Simulation summary

When B2 MnNi in Pm-3m is calculated with DFT-r2SCAN, the unscreened free-electron (Drude) plasma energy is 6.28 eV, the energy of the lowest plasmon mode is 7.68 eV, the plasmonic FOM (−Re ε/Im ε) at 633 nm is 0.16, the opaque-surface solar absorptance α$_{sol}$ is 43 %, the visible light transmittance of a 10 nm film is 35 % and the average interband ε₂ between 800 and 2500 nm is 9.1.
We ran DFT-r2SCAN on CrCo$_{3}$Ni$_{4}$ in I4/mmm and found that its Cr 3d partial density of states at the Fermi level per eV per Cr atom is 1.19, its Co 3d partial density of states at the Fermi level per eV per Co atom is 0.87 and its Ni 3d partial density of states at the Fermi level per eV per Ni atom is 0.42.